At the r2SCAN+rVV10 level, CuBS2 (Pmc21, no. 26) shows a unit-cell volume (Z = 2) of 112.0 Å³ and a volume per atom of 14.00 Å³.
At the r2SCAN level, MnCsSb (P4/nmm, no. 129) shows a cell volume V of 206.5 Å³, a number of formula units Z of 2 and a volume per atom of 34.42 Å³.
At the PBEsol level, t-VLaO4 shows a unit cell volume of 358.3 Å³, a number of atoms in the cell of 24 and a volume per atom of 14.93 Å³.
According to PBE, half-Heusler ZnLiN has a unit cell volume (Z = 4) of 119.2 Å³.
According to r2SCAN, Na3K2B3 (P-4m2, no. 115) has a unit cell volume (80 atoms) of 2552 Å³.
At the r2SCAN+rVV10 level, LaPdAs (P63/mmc) shows a conventional cell volume of 132.8 Å³ and a number of atoms in the cell of 6.
At the r2SCAN level, ZrYAs2 (R-3m, no. 166) shows a cell volume V (hexagonal axes, 12 atoms) of 266.8 Å³ and a volume per atom of 22.23 Å³.
At the HSE06 level, P-phase NbNaO3 (Pbcm, no. 57) shows a unit-cell volume of 473.6 Å³, a number of atoms in the cell of 40 and a volume per atom of 11.84 Å³.
According to PBE, Lu2YScO6 (R32, no. 155) has a conventional cell volume (hexagonal axes, Z = 3) of 419.4 Å³ and a volume per atom of 13.98 Å³.
According to PET-OMAD-S (machine-learned potential), Te (Pm-3m) has a cell volume V of 31.12 Å³ and a number of atoms in the cell of 1.
At the HSE06+D3 level, Al2SbP (I-42d, no. 122) shows a unit cell volume of 377.3 Å³ and a number of formula units Z of 4.
At the PET-OMat-S (machine-learned potential) level, AlZr5HfAs2 (Amm2, no. 38) shows a unit-cell volume of 365.7 Å³ and a number of formula units Z of 2.
According to PBEsol, Al4PN3 (P-43m, no. 215) has a cell volume V of 100.9 Å³, a number of atoms in the cell of 8 and a volume per atom of 12.62 Å³.
At the HSE06+D3 level, VSb2Se7 (P-1, no. 2) shows a volume of the unit cell of 537.8 Å³ and a number of atoms in the cell of 20.
According to r2SCAN, Ga3Mo2Ti3H (C2/m, no. 12) has a unit-cell volume of 501.8 Å³ and a number of formula units Z of 4.
At the r2SCAN level, In12ScLa3 (P4/mmm, no. 123) shows a unit cell volume (Z = 1) of 416.6 Å³.